Computed values

orthorhombic Ag3Sn(100)/cubic GeTe(110) stack
functional: r2SCAN+rVV10 with HSE06 band edges
remark: this method failed a lab check: a barrier's change between two metals on one substrate
n-type Schottky barrier height: 0.24 eV
p-type Schottky barrier height: 0.04 eV

LiCl(110) covered by CuAu(101)
functional: r2SCAN+rVV10 with HSE06 band edges
n-type Schottky barrier height: 4.13 eV

Ru on AlGaAs2(001)
functional: r2SCAN with HSE06 band edges
remark: this method failed a lab check: a barrier's change between two contacts on one III–V crystal; this method failed a lab check: a barrier's change between two nitrides or other such compounds on Si or Ge
n-type Schottky barrier height: 0.98 eV
p-type Schottky barrier height: 0.75 eV

cubic YPd3(110)/hexagonal InN(11-20) stack
functional: r2SCAN+rVV10 with HSE06 band edges
remark: this method failed a lab check: a barrier's change between two metals on one substrate
n-type Schottky barrier height: -0.50 eV
p-type Schottky barrier height: 1.18 eV

Fm-3m NbC(100) on Fd-3m MgRh2O4(100)
functional: r2SCAN+rVV10 with HSE06 band edges
remark: this method failed a lab check: a barrier's change between two metals on one substrate
n-type Schottky barrier height: 1.58 eV
p-type Schottky barrier height: 1.53 eV

face-centered cubic Pb(111)/hexagonal Sc2O2S(0001) stack
functional: r2SCAN+rVV10 with HSE06 band edges
remark: this method failed a lab check: a barrier's change between two metals on one substrate
n-type Schottky barrier height: 0.608 eV
p-type Schottky barrier height: 2.64 eV

hexagonal Hf(0001)/cubic Si(100) stack
functional: r2SCAN+rVV10 with HSE06 band edges
remark: this method failed a lab check: a barrier's change between two metals on one substrate
n-type Schottky barrier height: 0.545 eV
p-type Schottky barrier height: 0.571 eV
experiment: Hf on Si: Schottky barrier for electrons = 0.58 eV (300 K), Schottky barrier for holes = 0.56 eV (single crystal, (100) face, p-type, H-terminated surface, as-deposited, I-V temperature dependence)

tetragonal zirconia-type HfO2(101) covered by TiAl(101)
functional: r2SCAN+rVV10 with HSE06 band edges
n-type Schottky barrier height: 1.83 eV